Calculated properties

* tetragonal RhCs2Cl2F4 in I4/mmm, no. 139: r2SCAN shifted to the HSE06 gap theoretical onset above band gap 2.59 eV, onset of direct absorption at 10 per μm 5.02 eV, direct absorption at 589 nm 0.17 per μm, efficiency of an ideal solar cell 0.5 μm thick by direct absorption 2.8 %
* Y6CrSi2S14 in P1: r2SCAN shifted to the HSE06 gap theoretical onset above band gap 0.07 eV, onset of direct absorption at 10 per μm 4.26 eV, direct absorption at 589 nm 1.5 per μm, efficiency of an ideal solar cell 0.5 μm thick by direct absorption 23.1 %